First-principles data

La16 Mo7 O48 Te1 in Cm, no. 8; DFT-HSE06; net magnetic moment: 0.00 μB/formula unit
Cd1 Te4 Y3 in Pm3̄m, no. 221; DFT-PBE; magnetic moment: 0.00 μB per formula unit
Li4RuO4 in I4/m; BEEF-vdW (remark: another spin order may be lower); magnetic moment: 2.89 μB/formula unit
Li1 Se2 Y1 in R3̄m, no. 166; DFT-r2SCAN; total spin moment: 0.00 μB/formula unit
KNaPaCl6 in P-31c; r²SCAN+rVV10; magnetic moment per formula unit: 1.00 μB
Tl2TaCl4F2 in C2/m; r²SCAN+rVV10; total magnetic moment: 0.00 μB per formula unit
Cd1 K2 P2 Sr1 in Pmc2₁, no. 26; DFT-r2SCAN; total magnetic moment per formula unit: 0.00 μB
O2 Si2 Sr1 in P3̄m1, no. 164; DFT-r2SCAN; magnetic moment: 0.00 μB/formula unit
nickel(II) stannate in R3̄, no. 148; r²SCAN0; net magnetic moment: 0.00 μB per formula unit
Ir2 Si2 Y1 in I4/mmm, no. 139; DFT-PBEsol; total spin moment: 0.00 μB/formula unit
Co4 Cu1 Ni5 in Cm, no. 8; DFT-PBEsol (remark: another spin order may be lower); net moment per formula unit: 9.60 μB
Fe2Co3Si in Cmmm; DFT-r2SCAN; total spin moment: 10.71 μB per formula unit
Ba3 Rh1 Se5 in P2₁/c, no. 14; DFT-r2SCAN; net moment per formula unit: 0.00 μB
Cs1 I6 V1 in C2/m, no. 12; optB88-vdW (remark: another spin order may be lower); magnetic moment: 0.90 μB/formula unit
Al5 Co6 Ge1 in Cmmm, no. 65; DFT-r2SCAN; net moment: 0.00 μB/formula unit
Co1 Fe3 Rh4 Sc4 in P2/m, no. 10; DFT-PBE (remark: another spin order may be lower); magnetic moment per formula unit: 7.82 μB
Mo1 Nb1 O6 V2 in R3, no. 146; DFT-PBEsol (remark: doubtful; another spin order may be lower); magnetic moment: 2.83 μB per formula unit
Co1 F6 In1 in R3̄, no. 148; rMS-RPBEl (remark: other calculations of this phase find no net moment); total spin moment per formula unit: 4.0 μB
hexagonal dipalladium silicide; revTPSS; net moment: 0.00 μB per formula unit
GeSO3F4 in C2; DFT-r2SCAN; net moment per formula unit: 0.00 μB
TiMn7Ni8As8 in F-43m; DFT-r2SCAN; magnetic moment: 29.01 μB per formula unit
Mg23 Pb1 S32 Zn8 in P4̄2m, no. 111; r²SCANh; total magnetic moment: 0.00 μB per formula unit
3C-barium ruthenium trioxide; DFT-PBEsol; total magnetic moment: 1.17 μB per formula unit
Be2NiO3 in P-4m2; DFT-r2SCAN; magnetic moment: 0.00 μB/formula unit